Within GGA-PBEsol, Y3ScGa4O12 [Pm] (on the lattice of Y3ScAl4O12) is found to have a Debye temperature from elastic wave velocities of 616.2 K. NbAu [P4/mmm] was studied in HISS, where its Debye temperature from elastic wave velocities equals 320.7 K.